Calculations on SrGe3S4 (space group Pm) with DFT (r2SCAN) yield an electron effective mass m_e* along the b direction of 0.20 m_e, a conduction-band effective mass at 6° from the a axis of 0.26 m_e and an electron effective mass at 6° from the normal to the ab plane of 4.2 m_e. Calculations on Y6TaO12 (space group R-3, #148) with DFT (r2SCAN) yield an effective mass of electrons in the (001) plane of 5.8 m_e and an electron mass parallel to the c-axis of 8.5 m_e. With DFT (r2SCAN), we obtain for ZrAs2O7 (space group P21/c) a conduction-band effective mass along a of 0.81 m_e, an electron effective mass m_e* along the b direction of 0.92 m_e and an out-of-plane (⊥ ab) electron effective mass m* of 1.8 m_e. With r²SCAN+rVV10, we obtain for RbAgI4 (space group C2/m, #12) an electron effective mass along a direction 2° from [101] of 0.19 m_e, an electron effective mass m_e* along the b direction of 4.9 m_e and an electron effective mass along a direction 12° from [10−1] of 6.6 m_e. Calculations on CaZr4N6 (space group Cmcm, #63) with DFT (r2SCAN) yield a conduction-band effective mass along a of 0.45 m_e, an electron effective mass m_e* along the b direction of 1.2 m_e and an electron mass parallel to the c-axis of 2.4 m_e. With r²SCAN+U, we obtain for NaMn(SO4)2 (space group P-1) a conduction-band effective mass at 8° from the a axis of 4.2 m_e and an effective mass of electrons (9° from the normal to the a–c plane) of 19 m_e. With r²SCAN+rVV10, we obtain for C13H14N4OS (space group P21, #4) a conduction-band effective mass along a of 2.1 m_e, an out-of-plane (⊥ ab) electron effective mass m* of 13 m_e and an electron effective mass m_e* along the b direction of 21 m_e. Calculations on Fr2RhO3 (space group Cmcm, #63) with r²SCAN+rVV10 yield an electron mass parallel to the c-axis of 30 m_e. With r²SCAN+rVV10, we obtain for K3Pm2DyTe6 (space group C2/m, #12) an electron effective mass m_e* along the b direction of 0.41 m_e, a conduction-band effective mass along a of 0.41 m_e and an out-of-plane (⊥ ab) electron effective mass m* of 0.72 m_e. Calculations on NiAs-type BaO (space group P63/mmc) with DFT (r2SCAN) yield an effective mass of electrons in the (001) plane of 0.63 m_e and an electron mass parallel to the c-axis of 0.50 m_e. In the lab, BaO (phase not stated) shows an electron mass of 0.86 m_e (500 to 700 K, polaron, Hall mobility) and an electron mass of 0.59 m_e (600 K, Hall mobility). With DFT (r2SCAN), we obtain for BiSF (space group P63/mmc, #194) an effective mass of electrons in the (001) plane of 0.23 m_e and an electron mass parallel to the c-axis of 7.5 m_e. With DFT (r2SCAN), we obtain for Ag2PbGaF8 (space group P2/m, #10) an electron effective mass m_e* along the b direction of 33 m_e.